DFT results

Crystal  Symmetry  Method  Result  lab value
cobalt(II) metasilicate  R$\bar{3}$, No. 148  r²SCAN+U  mass per unit volume 4.99 g cm⁻³; formation energy with respect to competing phases 91 meV per atom  CoSiO3 (orthopyroxene, Pbca): density 4.222 g/cm³
CsLiCaS$_{2}$  I$\bar{4}$m2, No. 119  r2SCAN meta-GGA  mass per unit volume 2.76 g cm⁻³; formation energy with respect to competing phases 99 meV per atom  -
lutetium oxide bromide  P4/nmm, No. 129  rev-vdW-DF2  mass per unit volume 7.60 g cm⁻³  -
LuSCl  Pmmn  r²SCAN+D4  mass per unit volume 5.25 g cm⁻³  -
TlSrI₃  Cmcm, no. 63  GGA-PBE  mass per unit volume 4.95 g cm⁻³; formation energy with respect to competing phases 11 meV per atom; E$_{coh}$ 2.81 eV per atom  -
AuPbSn  R3m, No. 160  r2SCAN meta-GGA  mass per unit volume 10.52 g cm⁻³; E$_{coh}$ 3.20 eV per atom; DOS(E$_{F}$) 0.435 per eV per atom  -
W$_{2}$SCl$_{2}$  Cmcm, No. 63  r²SCAN+rVV10  mass per unit volume 7.29 g cm⁻³; formation energy with respect to competing phases 73 meV per atom; E$_{coh}$ 5.27 eV per atom  -
LaCuAs$_{2}$  P4/nmm, No. 129  GGA-PBEsol  mass per unit volume 7.260 g cm⁻³; avg. NN distance r$_{NN}$ 2.701 Å; cell length a 3.976 Å; cell parameter along the c axis 10.19 Å; mean bond length between the La site and its 12 nearest neighbours 3.171 Å  -